DFT results

When glassy Si₄₆N₅₄ (ρ = 2.994 g/cm³) is calculated with r2SCAN+rVV10 (remark: a learned potential made the glass), the amorphous limit of thermal conductivity (Cahill–Pohl) at 300 K is 1.6 W/(m·K), the high-temperature minimum thermal conductivity (Cahill model) is 2.4 W/(m·K), the longitudinal sound velocity is 10.2 km/s and the shear wave velocity is 5.93 km/s.
When glassy Sb₁₅Se₅₁S₃₄ is calculated with r2SCAN+rVV10 (remark: a learned potential made the glass; its conductivities tend to be high), the amorphous limit of thermal conductivity (Cahill–Pohl) at 300 K is 0.27 W/(m·K), the high-temperature minimum thermal conductivity (Cahill model) is 0.27 W/(m·K), the longitudinal sound velocity is 2.22 km/s and the shear wave velocity is 1.19 km/s.
We ran r2SCAN+rVV10 on glassy Si₀.₄₉Y₀.₃Al₀.₂₁O₁.₃₁₃N₀.₂₈₈ (remark: a learned potential made the glass) and found that its amorphous limit of thermal conductivity (Cahill–Pohl) at 300 K is 1.1 W/(m·K), its high-temperature minimum thermal conductivity (Cahill model) is 1.4 W/(m·K), its longitudinal sound velocity is 6.33 km/s and its shear wave velocity is 3.49 km/s.
When glassy Hf₀.₅₉La₀.₄₁O₁.₁₁₃N₀.₄₅₅ is calculated with r2SCAN+rVV10 (remark: a learned potential made the glass), the amorphous limit of thermal conductivity (Cahill–Pohl) at 300 K is 0.76 W/(m·K), the high-temperature minimum thermal conductivity (Cahill model) is 0.82 W/(m·K), the longitudinal sound velocity is 4.43 km/s and the shear wave velocity is 2.26 km/s.